| compound | space group | system | functional | largest displacement of a host atom [Å] |
|---|---|---|---|---|
| Ge6SSe4Te | P1 | neutral Te interstitial, 24-atom cell | DFT (PBEsol) | 1.931 |
| tetragonal Tl2HgSiSe4 | I-42m | neutral hydrogen in an interstitial position (H_{i}), 32-atom cell | r2SCAN meta-GGA | 1.143 |